compound & space group & theory & remark & intrinsic thermopower along the third most conductive direction at room temperature [μV K⁻¹] & intrinsic thermopower along the third most conductive direction at 600 K [μV K⁻¹] & intrinsic thermopower along the third most conductive direction at 900 K [μV K⁻¹] \\
\hline
Cu$_{2}$C$_{3}$S$_{3}$ & P$\bar{1}$, No. 2 & r2SCAN+SOC & The undoped crystal's own electrons and holes change the coefficient by 10 μV/K or more up to 10²¹ per cm³ at 300 K, up to 10²¹ at 600 K and up to 10²¹ at 900 K, and the second set's often at heavier doping and lower temperature too. Those values, of which some even have their sign reversed, hang on the overlap, and on giving electrons and holes the same relaxation time. r2SCAN can close a real gap. HSE06 gives these bands no gap & 36 & 67 & 90 \\
FeGeS & P21/c & r2SCAN+SOC & The undoped crystal's own electrons and holes change the coefficient by 10 μV/K or more up to 10¹⁹ per cm³ at 600 K and up to 10²⁰ at 900 K, and the second set's often at heavier doping and lower temperature too. Those values, of which some even have their sign reversed, hang on the gap, and on giving electrons and holes the same relaxation time. r2SCAN usually makes a gap too narrow & 182 & 102 & 73 \\